Simulation summary

Y2SiO4(CO3) (space group P-1, No. 2) | r2SCAN | Fröhlich polaron coupling constant for holes 8.00 | average LO phonon energy 65 meV
ordered Cd0.5Zn0.5Te (space group P3m1, No. 156) | r2SCAN+rVV10 shifted to the HSE06 gap | refractive index in the long-wavelength limit 2.69 | optical permittivity ε_opt 7.23 | real part of the complex refractive index at 589 nm 2.98 | zero-frequency electronic birefringence Δn(0) 0.044 | refractive-index anisotropy at 589 nm 0.137 | direct-transition absorption onset at α = 1 × 10⁴ cm⁻¹ 1.79 eV
WSTe (space group R3m, No. 160) | HISS | calculated E_g 0.81 eV
K2In2Se3 (space group C2/m, No. 12) | r2SCAN+rVV10 | minimum indium–selenium bond distance d_min 2.65 Å | minimum potassium–selenium bond distance d_min 3.28 Å
Sr3Ga3SbSi2O14 (space group P321, No. 150) | r2SCAN | average linear thermal expansion coefficient at 100 K 3.1 10⁻⁶/K | average linear thermal expansion coefficient at 200 K 5.1 10⁻⁶/K | average linear thermal expansion coefficient at 300 K 6.2 10⁻⁶/K | average linear thermal expansion coefficient at 400 K 6.9 10⁻⁶/K | average linear thermal expansion coefficient at 500 K 7.3 10⁻⁶/K | average linear thermal expansion coefficient at 700 K 7.8 10⁻⁶/K
wurtzite-stannite Cu2CdGeS4 (space group Pmn21) | HSE06 + SOC | Seebeck coefficient at zero doping and 900 K with 1/τ(E) ∝ DOS(E) -931 uV/K
Y4PtAuSe2 (space group P2/m) | r2SCAN+rVV10 | optical absorption per unit volume of a small spherical particle in water between 400 and 700 nm 22 μm²/μm³ | optical absorption per unit volume of a small spherical particle in water between 700 and 1350 nm 12 μm²/μm³
MgNi2Si (space group P63/mmc, No. 194) | r2SCAN | magnesium electric field gradient (V_zz) -1.07 ×10²¹ V/m² | magnesium electric field gradient (EFG) asymmetry parameter 0.00 | absolute value of eQV_zz/h at the magnesium nucleus 5.14 MHz | highest Mg NQR frequency 1.54 MHz | nickel electric field gradient (V_zz) -1.38 ×10²¹ V/m² | nickel electric field gradient (EFG) asymmetry parameter 0.00
Ti6AgSn (space group P-6m2) | r2SCAN | ρλ product along the least favorable axis 45.7 ×10⁻¹⁶ Ω m²
ScCoP (space group Pnma, No. 62) | r2SCAN | G 102 GPa | modulus of elasticity 252 GPa | Poisson's ratio 0.23 | ρ 5.46 g/cm3 | K 155 GPa | universal elastic anisotropy (A_U) 0.20
Hf3ZrN2 (space group C2/m) | r2SCAN | interband contribution to ε_2 at 3 eV 10 | interband contribution to ε_2 at 5 eV 7.0
Fe2OF3 (space group Imma, No. 74) | r2SCAN+U shifted to the HSE06 gap | calculated E_onset − E_g 1.64 eV | direct-transition absorption onset at α = 10 × 10⁴ cm⁻¹ 3.17 eV | direct absorption coefficient at 589 nm 0.00 per μm | ideal solar cell efficiency η (thickness L = 0.5 μm, direct absorption) 2.3 %